1. ordered Hf0.9375Zr0.0625 (P-6m2, hexagonal): r2SCAN V/N 22.4 Å³ per atom
2. TlIrO3 (R-3, rhombohedral): r2SCAN+rVV10 bulk modulus K 60 GPa
3. Sc2TeS (R3m): r2SCAN stiffness coefficient c11 147 GPa, stiffness coefficient c12 44.5 GPa, stiffness coefficient c13 56.0 GPa, stiffness coefficient c33 169 GPa, stiffness coefficient c44 62.4 GPa, stiffness coefficient c14 -9.1 GPa
4. CsAgIn2Br8 (P-3): r2SCAN+rVV10 V/N 33.6 Å³ per atom
5. VCo2Zn (P4/mmm): r2SCAN stiffness coefficient c11 280 GPa, stiffness coefficient c12 144 GPa, stiffness coefficient c13 133 GPa, stiffness coefficient c33 226 GPa, stiffness coefficient c44 125 GPa, stiffness coefficient c66 131 GPa
6. EuRh6Si4 (P-6m2, hexagonal): r2SCAN Si 3p electron count per atom (filled states) 2.6, band center ε_3p − EF of occupied Si states -4.25 eV
7. Hf2RuSi2 (Immm): SevenNet-0 (machine-learned potential) lowest optical phonon frequency at Γ (imaginary shown as negative) 78.61 cm⁻¹
8. TiCrGe (I4/mmm, tetragonal): r2SCAN resistivity × MFP, worst axis 26.7 ×10⁻¹⁶ Ω m²
9. CuNbO3 (C2, monoclinic), neutral oxygen vacancy defect: r2SCAN M_tot(with vacancy) − M_tot(pristine) 0.00 μB
10. V2Te2O9 (Fdd2): r2SCAN with spin–orbit coupling valence-band spin splitting 2 meV, conduction-band spin splitting 4 meV, k-linear conduction-band spin-splitting coefficient 0.06 eV Å
11. CaSeO4·2H2O (C2/c, monoclinic), electron transport: r2SCAN with spin–orbit coupling S at carrier concentration 1e+18 cm⁻³ and T = 600 K -527 μV/K, S at carrier concentration 1e+19 cm⁻³ and T = 600 K -330 μV/K, S at carrier concentration 1e+20 cm⁻³ and T = 600 K -150 μV/K, S at carrier concentration 1e+21 cm⁻³ and T = 600 K -38 μV/K
12. Fr2MoCuI6 (Fm-3m, cubic), at a pressure of 1 GPa: r2SCAN (remark: not the ground state) lowest optical phonon frequency at Γ (imaginary shown as negative) 15.86 cm⁻¹
13. SrCu2(BO3)2 (strontium copper borate) (I-42m, tetragonal): r2SCAN+U unsigned quadrupole coupling constant (QCC) of Cu 46.9 MHz, highest NQR transition frequency for Cu 23.7 MHz, EFG Vzz (B) 2.60 ×10²¹ V/m², EFG asymmetry parameter η at the B site 0.06, unsigned quadrupole coupling constant (QCC) of B 2.55 MHz, highest NQR transition frequency for B 1.28 MHz
14. Sr2Pd3CuAl4 (P-4m2, tetragonal): r2SCAN spectral width of the indefinite-permittivity range 0.00 eV, mean interband ε″ (800–2500 nm) 42
15. LaPtAl3 (I4mm): PBEsol lowest optical phonon frequency at Γ (imaginary shown as negative) 76.79 cm⁻¹, basal-plane resistivity due to electron-phonon scattering at 300 K 25.89 μΩ·cm, phonon contribution to the c-axis resistivity at 300 K 34.82 μΩ·cm, electron-phonon coupling parameter 0.458, electron mean free path at 300 K 6.178 nm
16. MnFe5GeGa (Amm2, orthorhombic), uniaxial [010] strain of +1.5%: PBEsol+DMFT largest persistent d-electron local moment in the paramagnet 2.259 μB, largest instantaneous d-shell magnetic moment 2.813 μB
17. ScNiRhAu (Pmmm, orthorhombic): r2SCAN magnetic moment per atom 0.14 μ_B/atom
18. VRhZn (P4/nmm), -3% biaxial strain in the (001) plane, other dimensions held: HSE06 lowest optical phonon frequency at Γ (imaginary shown as negative) 97.69 cm⁻¹
19. CdTe2 (Pbca, orthorhombic), temperature: 600, bands: hse06, carriers: holes, doping: 19: strained cells' stresses (r2SCAN+rVV10) longitudinal modulus used as AMSET input 62 GPa
20. orthorhombic ZnGeN2 (Pna21), N on Zn's site: DD-RSH-CAM triple donor level (+2/+3) above Ev 0.60 eV, triple donor level (+2/+3) below Ec 3.16 eV, double donor level (+1/+2) above Ev 1.16 eV, double donor level (+1/+2) below Ec 2.60 eV
21. LaGa2 (P6/mmm, hexagonal): SG4 (remark: without LO-TO splitting) highest Γ-point phonon frequency 248 cm⁻¹
22. phase II phosphorus(V) chloride: r2SCAN+rVV10 energy above the hull (EAH) 8 meV/atom, cohesive energy 2.50 eV atom⁻¹, theoretical density 2.25 g cm⁻³; vs lab value: density 2.11 g/cm³ (293 K)
23. (111) HoCu4Cd surface (F-43m, cubic), outermost layer a half-occupied layer of Cd, subsurface Cu and, on the other side, outermost layer a half-occupied layer of Cd, subsurface 3 Cu: r2SCAN mean surface energy γ 1.57 J m⁻², half the trace of the mean surface stress tensor (tensile positive) 1.4 N/m
24. CsAgUTe3 (Cmcm): HSE06 theoretical minimum direct energy gap 1.69 eV
25. amorphous B2O3-SiO2-GeO2 (molar ratio 24.2:46:29.8): r2SCAN with HSE06's shift (remark: a learned potential made the glass) index of refraction (n) for 633 nm light 1.512
26. orthorhombic calcium titanium trioxide, lutetium replacing calcium, sublattice concentration 1/8: r2SCAN theoretical largest Eg near the Fermi energy 3.031 eV, theoretical E_LUMO − E_HOMO 0.000 eV; vs lab value: undoped CaTiO3 (Pnma): band gap 3.4 eV (ceramic, approximate)
27. Y3Au3Bi4 (I-43d, cubic), magnesium replacing yttrium: HSE06 acceptor level (-1/0) above Ev 0.00 eV, acceptor level (-1/0) below Ec 0.74 eV
28. (12-31) Sc2Ni12Ge7 surface (P-6, hexagonal), NSP calculation: r2SCAN surface energy γ 1.58 J m⁻²
29. YCuOTe (P4/nmm, tetragonal), at a pressure of 5 GPa: r2SCAN (remark: without LO-TO splitting) highest Γ-point phonon frequency 514 cm⁻¹
30. Mg6IrCu5 (Cmmm, orthorhombic): r2SCAN Re(ε) at 633 nm -16, ε2 at 633 nm 15
31. ErMo6Se8 (R-3, rhombohedral): r2SCAN electronic density of states at the Fermi level N(EF) 0.50 per eV per atom
32. Ca3Mg7Cu4 (C2/m, monoclinic): r2SCAN PDOS(EF) of calcium 3d orbitals per eV per atom of Ca 0.61, PDOS(EF) of copper 3d orbitals per eV per atom of Cu 0.052